First-principles data

crystal & space group & system & method & remark & result \\
\hline
titanium sulfide TiS & P$\bar{6}$m2, No. 187 & (11$\bar{2}$0) surface plane & r2SCAN & - & work function Φ 3.63 eV \\
interface between Pt and SiGe(110) & - & - & r2SCAN & - & energy per unit interface area -3.43 J m⁻² \\
CrNiIr6 & P4/mmm & - & r²SCAN + SOC & - & orbital moment μ$_L$ of Cr for spins parallel to the c axis 0.046 μ_B; orbital moment per Cr atom (M ∥ a) 0.068 μ_B \\
Ga3Al2As5 & I-4m2 & -1% biaxial strain in the (001) plane & GFN1-xTB (tight binding) & - & V/N 22.9 Å³/atom \\
Cu-Al-Sn compound Cu$_{14}$AlSn & Amm2, No. 38 & neutral interstitial B, 48 atoms/cell & PBEsol & - & average DOS within approximately ±0.4 eV of the Fermi level 0.296 states/eV per atom \\
lutetium copper silicide LuCu$_2$Si & Cmcm, No. 63 & - & r2SCAN & - & V/N 15.5 Å³/atom \\
La-Mg-Ag compound LaMg$_3$Ag$_2$ & P6/mmm, No. 191 & - & r2SCAN & - & interband ε$_2$ at 3 eV 8.3; interband ε$_2$ at 5 eV 3.9 \\
magnesium vanadium oxide MgVO$_3$ & R$\bar{3}$, No. 148 & collinear AFM, moments changing sign from one (10$\bar{1}$0) plane to the next & r2SCAN & - & largest atomic spin magnetic moment 0.778 μ_B; energy difference E − E$_{FM}$ (reference initialized as FM) -101.0 meV per V atom \\
Fe-Ni compound Fe$_5$Ni$_7$ & C2/m, No. 12 & (312) surface plane & r2SCAN & on (312) & r2SCAN activation energy for H$_2$ dissociation from the gas phase 0 eV \\
Ba3SbBO3 & P63/mmc & - & r²SCAN's bands fitted to HSE06's (with spin-orbit coupling) & - & E$_g$ used (HSE06+SOC) 2.29 eV \\
Pm-Ag compound Pm$_3$Ag$_2$ & P4/mmm, No. 123 & - & r2SCAN & - & V/N 27.4 Å³/atom \\
lanthanum yttrium palladium germanide LaYPd$_5$Ge$_2$ & P4/mmm, No. 123 & - & r2SCAN & - & width of the hyperbolic frequency range 0.00 eV; absorptive part ε$_2$ of the interband dielectric function averaged from 800 to 2500 nm 33 \\
scandium aluminum boride ScAlB$_3$ & Cmcm, No. 63 & - & r2SCAN & - & stiffness matrix element C$_{44}$ 239 GPa; stiffness matrix element C$_{55}$ 155 GPa; stiffness matrix element C$_{66}$ 180 GPa \\
Y3IrO6 & R-3 & Ir vacancy, site 3a at 0 0 0, in the growth that favours it most & r²SCAN with HSE06 band edges & further charges may be stable & defect formation energy ΔH$_D$,q (q = -2, E$_F$ = E$_V$) 1.93 eV; defect formation energy ΔH$_D$,q (q = -3, E$_F$ = E$_V$) 3.44 eV \\
Ca-Rh-Sn compound Ca$_2$Rh$_2$Sn & C2/c, No. 15 & - & r2SCAN & - & zz component of the Sn electric-field-gradient tensor in its principal axis system -13.2 ×10²¹ V/m²; Sn quadrupolar asymmetry parameter η$_Q$ 0.22 \\
silver indium aluminum selenide Ag$_3$InAl$_2$Se$_6$ & I$\bar{4}$, No. 82 & - & r²SCAN+rVV10 & - & ratio of bulk to shear moduli (K/G) 4.10; longitudinal elastic wave velocity (v$_l$) 3.82 km/s; shear wave velocity 1.64 km/s; average elastic wave velocity v$_m$ 1.85 km/s; Debye temp. 188 K; minimal lattice thermal conductivity (k$_{min}$) 0.46 W/m-K \\